{"formula": "Cs₂SrCl₄", "sg": "I4/mmm", "xc": "hybrid DFT (HSE06)", "cell volume V [Å³]": 561.8, "number of formula units Z": 2}
{"formula": "LiGaGe₂O₆", "sg": "C2/c", "xc": "r2SCAN+U", "cell volume V (Z = 4) [Å³]": 422.4}
{"formula": "NbMoW₂", "sg": "Imm2", "xc": "r2SCAN+SOC", "cell volume V (16 atoms) [Å³]": 260.4, "volume per atom [Å³]": 16.28}
{"formula": "β-zinc pyrophosphate", "sg": "C2/m", "xc": "MACE-MPA-0+D3(BJ) (machine-learned potential)", "cell volume V [Å³]": 240.7, "number of formula units Z": 2}
{"formula": "Sn2BiTaO6", "sg": "Pmm2", "xc": "r2SCAN+rVV10", "cell volume V [Å³]": 160.8, "number of atoms in the cell": 10}
{"formula": "Zr₅Cr", "sg": "Cmmm", "xc": "DFT (PBEsol)", "remark": "doubtful: it relaxed to a cell whose proportions differ from the given one's by over 8%", "cell volume V (Z = 2) [Å³]": 244.6, "volume per atom [Å³]": 20.38}
{"formula": "ScWO₄", "sg": "Cmmm", "xc": "r2SCAN+U", "cell volume V (Z = 2) [Å³]": 140.4}
{"formula": "LaAlO3", "sg": "P21/m", "xc": "GAM", "cell volume V [Å³]": 145.5, "number of formula units Z": 2}
{"formula": "Ti₆C₂N", "sg": "P4₂/mnm", "xc": "DFT (PBEsol)", "cell volume V (Z = 2) [Å³]": 226.2}
{"formula": "ordered Si₀.₅Ge₀.₃Sn₀.₂", "sg": "R3m", "xc": "DFT (r2SCAN)", "cell volume V (hexagonal axes, 30 atoms) [Å³]": 709.0}
{"formula": "NiAs-type PtSb", "xc": "PET-OMAD-S (machine-learned potential)", "cell volume V [Å³]": 82.35, "number of formula units Z": 2}
{"formula": "ordered Cd₀.₆Zn₀.₄S₀.₆Se₀.₄", "sg": "Cm", "xc": "PET-MAD-S 1.6 (machine-learned potential)", "cell volume V [Å³]": 481.9, "number of atoms in the cell": 20}
{"formula": "InGaPAs", "sg": "P3m1", "xc": "SevenNet-0+D3(BJ) (machine-learned potential)", "cell volume V [Å³]": 96.58, "number of formula units Z": 1}
{"formula": "HfRuSn", "sg": "F-43m", "xc": "DFT (LDA)", "cell volume V [Å³]": 242.6, "number of atoms in the cell": 12}
{"formula": "TiVRuAl", "sg": "F4̄3m", "xc": "DFT (r2SCAN)", "cell volume V [Å³]": 231.7, "number of formula units Z": 4, "volume per atom [Å³]": 14.48}
{"formula": "Ba₃Cd₂P₄", "sg": "C2/m", "xc": "DFT (r2SCAN)", "cell volume V (18 atoms) [Å³]": 476.2, "volume per atom [Å³]": 26.46}
{"formula": "ZnGeN₂ (zinc germanium nitride)", "sg": "R3m", "xc": "SevenNet-0+D3(BJ) (machine-learned potential)", "cell volume V (hexagonal axes) [Å³]": 140.1, "number of atoms in the cell": 12}
{"formula": "Cd₄S₃Se", "sg": "Cm", "xc": "DFT (PBEsol)", "cell volume V [Å³]": 410.2, "number of formula units Z": 2}
{"formula": "TeSO4", "sg": "C2/c", "xc": "r2SCAN+rVV10", "cell volume V [Å³]": 448.1, "number of atoms in the cell": 24}
{"formula": "ScGaN2", "sg": "Pna21", "xc": "hybrid DFT (HSE06)", "cell volume V (16 atoms) [Å³]": 203.8}
{"formula": "Li4Ta3Mo4Re3N16", "sg": "Amm2", "xc": "DFT (PBEsol)", "cell volume V [Å³]": 586.8, "number of formula units Z": 2}
{"formula": "BaCdInH", "sg": "P4/nmm", "xc": "rev-vdW-DF2", "cell volume V (8 atoms) [Å³]": 200.9, "volume per atom [Å³]": 25.11}
{"formula": "Be₂GaAl₃O₈", "sg": "P2₁/c", "xc": "DFT (r2SCAN)", "cell volume V [Å³]": 233.8, "number of formula units Z": 2}
{"formula": "AlO(NO₃)", "sg": "P6₃/m", "xc": "DFT (r2SCAN)", "cell volume V [Å³]": 560.9, "number of formula units Z": 6}